crystalline HfTaC2/a-HfSiO4 gate stack
functional: r2SCAN with HSE06 band edges
remark: a learned potential made the glass; doubtful
hole barrier: 4.495 eV

YIr2Si4 in Pnma
functional: r²SCAN
permittivity at 633 nm (ε1): 11
permittivity at 633 nm (ε2): 13